First-principles data

Sn4Se3Te [R-3m] by optB88-vdW => conventional cell volume (hexagonal axes) 723.7 Å³, number of formula units Z 3
orthorhombic barium silicide by SG4 => conventional cell volume 657.3 Å³, number of formula units Z 8